Calculated properties

Crystal & Symmetry & Theory & Remark & Result \\
\hline
Y$_{2}$TeI$_{2}$ & R$\bar{3}$m & r²SCAN+rVV10 & - & net moment 0.00 μB/formula unit \\
Mn$_{2}$NiMoO$_{6}$ & R3 & SOGGA11 & - & magnetic moment 7.93 μB per formula unit \\
Ga$_{2}$O & Pc & r2SCAN meta-GGA & - & net moment 0.00 μB/formula unit \\
Ca2CuO3 & Immm & BEEF-vdW & in its own antiferromagnetic order & net magnetic moment 0.00 μB/formula unit \\
SrTm$_{2}$O$_{4}$ & Pnma & r2SCAN meta-GGA & 4f moments left out & net magnetic moment 0.00 μB per formula unit \\
Li$_{4}$WO$_{5}$ & P$\bar{1}$ & GGA-PBE & - & total moment μ$_{tot}$ 0.00 μB per formula unit \\
YbVO$_{4}$ & I4$_{1}$/amd & vdW-DF-cx & - & net moment 1.00 μB/formula unit \\
Rh$_{7}$Co & I4/mmm & GGA-PBEsol & - & magnetic moment 0.00 μB/formula unit \\
NiThN$_{2}$ & I4/mcm & r2SCAN meta-GGA & - & magnetic moment 0.00 μB per formula unit \\
KGa4AlSnP6 & P3m1 & HSE06 hybrid DFT & - & magnetic moment 0.00 μB per formula unit \\
CuMnRhO$_{4}$ & Imma & r2SCAN meta-GGA & - & magnetic moment 3.00 μB per formula unit \\
Th$_{3}$Pa & Pm$\bar{3}$m & GGA-PBE & - & net magnetic moment 0.00 μB per formula unit \\